DFT results

Crystal & Symmetry & Theory & Remark & Magnetic moment [μB/formula unit] \\
\hline
Ga$_2$Sn$_2$Ti & Fmmm, orthorhombic & r2SCAN & - & 0.00 \\
thortveitite-type As$_2$Mg$_2$O$_7$ & - & r2SCAN+U & - & 0.00 \\
Bi$_{15}$Cl$_{15}$O$_{16}$Po$_2$ & P4mm, tetragonal & r2SCAN+rVV10 & - & 0.00 \\
AsF$_5$Sr$_2$Ti$_2$ & P2$_1$, monoclinic & r2SCAN+U & the magnetic order is undecided & 0.6 \\
AlCaGaS$_4$ & I$\bar{4}$, tetragonal & r2SCAN & - & 0.00 \\
rock-salt CaS & Fm-3m & r2SCAN+rVV10 & - & 0.00 \\
MgMn2Ni4Al & P4/mmm & r2SCAN & the magnetic order is undecided & 0.00 \\
CsORb & R3m, rhombohedral & HSE06 & - & 0.00 \\
orthorhombic CaO$_3$Ti & Pnma, orthorhombic & r2SCAN+rVV10 & - & 0.00 \\
Be$_5$CoO$_6$ & Cm, monoclinic & HSEsol & not the ground state & 3.0 \\
Ge$_2$Lu$_2$Sc & P4/mbm, tetragonal & r2SCAN & - & 0.46 \\
CoS2 & Pnma & r2SCAN & - & 0.00 \\
VAu5 & P2/m & vdW-DF-cx & - & 0.00 \\
LaSb$_2$Sr$_2$ & P$\bar{3}$m1, trigonal & r2SCAN+rVV10 & - & 0.56 \\
Ag$_3$GePd$_6$ & C2/m, monoclinic & r2SCAN & - & 0.00 \\
CuFeGe$_2$O$_{12}$Sr$_4$ & P4/mmm, tetragonal & r2SCAN & the magnetic order is undecided & 0.00 \\